Computed values

Formula  Space group  Case  Functional  Remark  Result
monoclinic CoPd₂Au₆Cd₉  No. 12  double counting: fixed, bands: r2scan, kelvin: 600  r2SCAN+DMFT at 600 K with a fixed double counting  -  magnetic-ion character at the poorer band edge in DMFT, set to 0 if gapless or if a wide band determines the gap 0.00 %
zinc-blende BePo  -  -  r2SCAN, Reuss's bound at 300 K  -  Reuss bulk modulus KR at 300 K (r2SCAN) 48.6 GPa
monoclinic K₂Cd₂IrO₆  No. 12  -  DFT (r2SCAN)  -  formation energy relative to the convex hull 35 meV/atom; cohesive energy (E_coh) 3.79 eV per atom; crystal density 5.75 g/cm³; formation enthalpy with spin-orbit coupling -1.249 eV per atom
A15 Zr₃Au  No. 223  -  PBEsol + SOC  -  plasma frequency ωp 3.8 eV; rms Fermi velocity √⟨v_F²⟩ 0.32 ×10⁶ m/s; electronic density of states N(EF) for both spin directions 1.09 per eV per atom; electron-phonon interaction constant λel-ph 0.64; transport EPC parameter 0.65; phonon energy ħω where cumulative λtr(ω) reaches λtr/2 14 meV
Au(111) deposited on rock salt-structured VN(001)  -  -  r2SCAN+rVV10  -  ideal work of separation (W_sep) 1.48 J/m^2; work of adhesion Wad (at most 2γ_metal) 1.48 J/m^2; equilibrium contact angle 78 degrees; equilibrium interface separation deq 2.49 Å
MgFeSiO4  Pnma  -  hybrid DFT (HSE06)  -  maximum magnitude of the atomic-sphere moment μ(Fe) 3.50 μ_B
HfS3  Cmcm  As on S's site, site 8g at 0.2 0.91 0.25  r2SCAN+rVV10 with HSE06 band edges  -  free-to-bound emission linewidth at 300 K (hole capture in charge state -1) 0.28 eV
orthorhombic PbGa₂Br₄  No. 65  -  r2SCAN+rVV10  -  first-neighbor distance r(Pb–Br) 3.04 Å; first-neighbor distance r(Ga–Br) 3.08 Å
olivine-type NaLuSiO₄  -  -  DFT (r2SCAN)  -  ΔEf -3.20 eV per atom
Y3Si  Pnma  -  DFT (r2SCAN)  -  percent change in lattice parameter a per 1% change in volume 0.21; per cent change in b-axis length for a unit-cell volume change of 1 per cent 0.38; Δc/c0 in percent at a ΔV/V0 of 1% 0.41
TiNbCu4  Immm  -  DFT (r2SCAN)  -  interband contribution to ε2 at 3 eV 14; interband contribution to ε2 at 5 eV 8.2
triclinic PdV₃S₆  No. 2  -  DFT (r2SCAN)  -  partial DOS of Pd 4d states at EF per eV and Pd atom 0.30; partial DOS of V 3d states at EF per eV and V atom 0.65; partial DOS of S 3p states at EF per eV and S atom 0.16
P4/mmm Ba2Nb5O9(001) on P21/c As2Se3(010)  -  -  r2SCAN+rVV10 with HSE06 band edges  this method failed a lab check: a barrier's change between two metals on one substrate  Ec − EF at the interface 0.82 eV; EF − Ev at the interface 1.15 eV
orthorhombic β-LiAlO₂  -  -  DFT (PBEsol)  -  wavenumber of the lowest-lying optical phonon at the Brillouin zone centre (negative if imaginary) 190.4 1/cm
tetragonal La₂MnPt₃Si₄  No. 115  -  DFT (r2SCAN)  -  N(EF) with SOC 0.38 per eV per atom; binding energy per atom relative to free atoms (SOC included) 5.58 eV per atom
cubic Na₂S(111)/trigonal MgAl₂C₂(0001) heterojunction  -  -  r2SCAN+rVV10 with HSE06 band edges  -  VBO (Na₂S relative to MgAl₂C₂) -1.18 eV; CBO (Na₂S relative to MgAl₂C₂) -0.118 eV